Computed values

crystal; symmetry; theory; remark; result
CsAu2Zn2; I4/mmm; r2SCAN+rVV10; -; volume of the conventional unit cell (Z = 2) 238.5 Å³
orthorhombic perovskite strontium zirconate; Pnma; r2SCAN0; -; "volume of the conventional unit cell (20 atoms) 273.8 Å³; volume per atom 13.69 Å³"
CuInO2; P3m1; DFT-PBE; -; volume of the conventional unit cell (4 atoms) 57.52 Å³
Be8GeSi2As2Se7; Pmm2; DFT-r2SCAN; -; "volume of the conventional unit cell 360.8 Å³; number of atoms in the cell 20"
NaMg2AlSeS3; Cm; DFT-HSE06; -; "volume of the conventional unit cell 376.8 Å³; number of formula units Z 2"
Na2TeBr6; Fm-3m; DFT-r2SCAN; -; "volume of the conventional unit cell 1201 Å³; number of atoms in the cell 36"
TiPt2CoSi4; Pm; MACE-MPA-0 (machine-learned potential); -; "volume of the conventional unit cell 115.8 Å³; number of atoms in the cell 8"
BaIn2Sb4; Pnma; r2SCAN+rVV10; -; "volume of the conventional unit cell 911.7 Å³; number of formula units Z 4"
W2S3Se; P3m1; GFN1-xTB (tight binding); -; volume of the conventional unit cell (6 atoms) 104.6 Å³
cubic cadmium sulfide; F-43m; AM05; -; "volume of the conventional unit cell 202.6 Å³; number of formula units Z 4; volume per atom 25.32 Å³"
Fe4CoPtNi2; P4mm; EAM (force field); doubtful: it relaxed to a cell whose proportions differ from the given one's by over 8%; volume of the conventional unit cell (Z = 1) 92.49 Å³
YGaN2; Cm; DFT (LDA); -; "volume of the conventional unit cell 334.9 Å³; number of atoms in the cell 24"
Zr6AgP2; P-62m; DFT-r2SCAN; -; volume of the conventional unit cell (9 atoms) 177.0 Å³
La2BiO2; I4/mmm; r2SCAN+rVV10; -; "volume of the conventional unit cell (Z = 2) 233.1 Å³; volume per atom 23.31 Å³"
Mg5CdTe5Se; P31m; DFT-PBE; -; volume of the conventional unit cell (Z = 1) 401.3 Å³
CdInSbTe; R3m; r2SCAN+rVV10; -; "volume of the conventional unit cell (hexagonal axes, 12 atoms) 416.2 Å³; volume per atom 34.68 Å³"
SrCd3Ga; I4mm; DFT-PBEsol; -; "volume of the conventional unit cell 242.5 Å³; number of atoms in the cell 10"
PtNiAl2; Fm-3m; DFT-PBEsol; -; "volume of the conventional unit cell 209.8 Å³; number of atoms in the cell 16"
Ag3Au2Ga3; Cmcm; DFT-r2SCAN; -; "volume of the conventional unit cell 553.9 Å³; number of formula units Z 4; volume per atom 17.31 Å³"
BiGaSeTe2; R-3m; r2SCAN+rVV10; -; "volume of the conventional unit cell (hexagonal axes, 30 atoms) 878.7 Å³; volume per atom 29.29 Å³"
AlW; Cmmm; DFT-r2SCAN; -; volume of the conventional unit cell (4 atoms) 60.77 Å³
CuAg3Hg2Si2Se4Te4; C2; MACE-MPA-0+D3(BJ) (machine-learned potential); -; "volume of the conventional unit cell 872.6 Å³; number of atoms in the cell 32; volume per atom 27.27 Å³"
Li2MgHgF6; R3; DFT-r2SCAN; -; "volume of the conventional unit cell (hexagonal axes) 332.2 Å³; number of formula units Z 3"
Sb2SeTe2; R3m; MACE-MPA-0+D3(BJ) (machine-learned potential); -; volume of the conventional unit cell (hexagonal axes, Z = 3) 442.5 Å³